- ordered K1.5Na0.5Se (space group P-4m2, tetragonal): DFT-PBEsol lowest optical-branch frequency at the BZ center (negative for an imaginary mode) 58.40 cm⁻¹, relative permittivity ε_r (electronic contribution, averaged over directions) 3.529, static refractive index n(0) averaged over directions 1.879, optical anisotropy Δn (n_e − n_o) -0.001
- AlS (space group P63/mmc), at 3 GPa: rVV10 lowest optical-branch frequency at the BZ center (negative for an imaginary mode) 42.29 cm⁻¹
- Sc2Ge2Se7 (space group C2/m): MACE-MPA-0 (machine-learned potential) lowest optical-branch frequency at the BZ center (negative for an imaginary mode) -122.1 cm⁻¹
- strontium copper tin silicide (SrCuSn2Si) (space group I4mm, tetragonal), using the SrPtSn2Si cell parameters: DFT-PBEsol lowest optical-branch frequency at the BZ center (negative for an imaginary mode) 81.10 cm⁻¹
- zirconium tantalum niobium germanide (Zr2TaNbGe2) (space group P-4m2, tetragonal): DFT-HSE06 lowest optical-branch frequency at the BZ center (negative for an imaginary mode) 120.1 cm⁻¹
- Xe (space group P63/mmc, hexagonal), at 3 gigapascals: DFT (LDA) lowest optical-branch frequency at the BZ center (negative for an imaginary mode) 41.60 cm⁻¹
- hafnium cobalt boride (HfCo3B) (space group Pm-3m, cubic): HISS lowest optical-branch frequency at the BZ center (negative for an imaginary mode) 147.2 cm⁻¹
- Se2 Te1 (space group C2, monoclinic), uniaxial strain ε = +1.6% along [010]: rVV10 (remark: doubtful: it relaxed to a cell whose proportions differ from the given one's by over 8%) lowest optical-branch frequency at the BZ center (negative for an imaginary mode) 101.2 cm⁻¹
- 1T-PtS2: MACE-MPA-0+D3(BJ) (machine-learned potential) lowest optical-branch frequency at the BZ center (negative for an imaginary mode) 276.8 cm⁻¹
- AlBN2 (space group P3m1), -0.5% biaxial strain in the (0001) plane: DFT-r2SCAN lowest optical-branch frequency at the BZ center (negative for an imaginary mode) 318.2 cm⁻¹, average κ_L at 300 K 29.70 W/(m·K), basal-plane (⊥ c) lattice thermal conductivity at T = 300 K 23.89 W/(m·K), lattice thermal conductivity κ_L along c at 300 K 41.32 W/(m·K), directionally averaged lattice thermal conductivity at 300 K without isotope scattering 29.95 W/(m·K)
- Ca-La-Li compound CaLa2Li3 (space group P4/mmm, tetragonal): HISS lowest optical-branch frequency at the BZ center (negative for an imaginary mode) 46.49 cm⁻¹
- InAl2Bi3 (space group Imm2): DFT-r2SCAN (remark: metallic, and in good metals electrons carry most of the heat; the lattice part leaves out scattering by electrons, so may be too high) lowest optical-branch frequency at the BZ center (negative for an imaginary mode) 34.37 cm⁻¹, average κ_L at 300 K 9.608 W/(m·K), directionally averaged lattice thermal conductivity at 300 K without isotope scattering 9.612 W/(m·K)
- WMoRh6 (space group P-6m2): DFT-PBEsol lowest optical-branch frequency at the BZ center (negative for an imaginary mode) 116.7 cm⁻¹, phonon-limited basal-plane resistivity at 300 K 19.31 μΩ-cm, phonon resistivity ρ_ph parallel to c at T = 300 K 17.53 μΩ-cm, electron-phonon coupling strength λ 0.391, conduction-electron mean free path at 300 K 6.666 nm
- C1 La1 Ni2 P1 (space group Cmcm, orthorhombic): DFT-r2SCAN lowest optical-branch frequency at the BZ center (negative for an imaginary mode) 105.8 cm⁻¹
- 211 MAX phase Ta2AlC, (11-20) biaxial strain, ε = -1%: PET-MAD-S 1.6 (machine-learned potential) lowest optical-branch frequency at the BZ center (negative for an imaginary mode) 59.25 cm⁻¹
- Cu3AgCl4 (space group I-42m), -0.8% biaxial strain in the (001) plane: DFT-PBEsol lowest optical-branch frequency at the BZ center (negative for an imaginary mode) 15.77 cm⁻¹